First-principles data

r²SCAN+U predicts that LiNbO3-type MnSnO3 has a spontaneous polarisation of 54.7 μC/cm², a switching barrier upper bound of 37.4 meV/atom, a polar well depth upper bound of 37.4 meV/atom, an ideal switching field upper bound of 13.9 MV/cm and a non-polar reference's energy above the crystal of 37.4 meV/atom.